According to PBE, ScRe2O6 (space group P21/c) has a unit-cell volume of 204.8 Å³ and a number of atoms in the cell of 18.
At the r2SCAN level, Ni3Al4O9 (space group Cm) shows a unit-cell volume of 599.0 Å³, a number of atoms in the cell of 64 and a volume per atom of 9.360 Å³.
According to PBEsol, intermetallic SrAg₅ (space group P6/mmm, No. 191) has a unit-cell volume of 125.1 Å³ and a number of atoms in the cell of 6.
According to r2SCAN, SrLaMnSbO₆ (space group Pc, No. 7) has a unit-cell volume of 264.0 Å³ and a number of formula units Z of 2.
At the r2SCAN level, SrScPt2Ga2 (space group P-3m1) shows a unit-cell volume of 124.0 Å³, a number of atoms in the cell of 6 and a volume per atom of 20.66 Å³.
At the PBEsol level, MnFePd3Ni3 (space group C2/m) shows a unit-cell volume of 200.7 Å³ and a number of formula units Z of 2.
At the r2SCAN level, molybdenum chromium nitride (Mo₂CrN₃) (space group Cmc2₁, No. 36) shows a unit-cell volume of 225.3 Å³ and a number of atoms in the cell of 24.
At the r2SCAN+SOC level, Ti2ZnGa (space group P4/mmm) shows a unit-cell volume (Z = 1) of 61.14 Å³.
According to r2SCAN, intermetallic Hf₅TaFe₄ (space group P4/mmm, No. 123) has a unit-cell volume (Z = 1) of 162.0 Å³ and a volume per atom of 16.20 Å³.
According to SevenNet-0 (machine-learned potential), cerium silver antimonide (CeAg₃Sb₂) (space group P3̄m1, No. 164) has a unit-cell volume of 140.5 Å³ and a number of formula units Z of 1.
At the r2SCAN+rVV10 level, CeUH₂I₄ (space group P6̄m2, No. 187) shows a unit-cell volume (Z = 1) of 229.8 Å³.
According to PBE+D3(BJ), In₂Sb₂SeTe₅ (space group Cm, No. 8) has a unit-cell volume of 597.3 Å³, a number of atoms in the cell of 20 and a volume per atom of 29.87 Å³.
At the r2SCAN level, intermetallic Zr₄NbIn₃ (space group I4/mcm, No. 140) shows a unit-cell volume of 704.6 Å³, a number of formula units Z of 4 and a volume per atom of 22.02 Å³.
According to PBEsol, TiWCP (space group R3m, No. 160) has a unit-cell volume (hexagonal axes) of 149.4 Å³ and a number of formula units Z of 3.
According to PBEsol, V3Re5 (space group P4/mmm) has a unit-cell volume of 111.0 Å³, a number of atoms in the cell of 8 and a volume per atom of 13.88 Å³.
At the r2SCAN level, beryllium zinc telluride (BeZn₃Te₄) (space group P4̄3m, No. 215) shows a unit-cell volume of 214.2 Å³, a number of atoms in the cell of 8 and a volume per atom of 26.77 Å³.
At the r2SCAN+D3(BJ)-ATM level, Hg₂Mg₃S₃Te₂ (space group R3m, No. 160) shows a unit-cell volume (hexagonal axes) of 822.3 Å³ and a number of atoms in the cell of 30.
According to PBEsol, Na₂Ba₆PN (space group P3̄m1, No. 164) has a unit-cell volume (10 atoms) of 458.5 Å³.
According to MACE-MPA-0 (machine-learned potential), lead aluminum tin oxide (PbAl₂SnO₆) (space group P4/mmm, No. 123) has a unit-cell volume (10 atoms) of 110.2 Å³.
At the r2SCAN level, KLi2AcBi2 (space group P-3m1) shows a unit-cell volume (6 atoms) of 192.3 Å³ and a volume per atom of 32.05 Å³.
According to r2SCAN+rVV10, NaMnCl4 (space group P2/c) has a unit-cell volume (Z = 2) of 275.4 Å³.
According to r2SCAN+rVV10, lead tin telluride (Pb₄SnTe₅) (space group R3̄m, No. 166) has a unit-cell volume (hexagonal axes, Z = 3) of 1011 Å³.
According to rev-vdW-DF2, TiSe2 (space group P63mc) has a unit-cell volume (Z = 2) of 131.3 Å³.
At the MACE-MPA-0 (machine-learned potential) level, Co3S4 (space group Fd-3m) shows a unit-cell volume (Z = 8) of 800.2 Å³.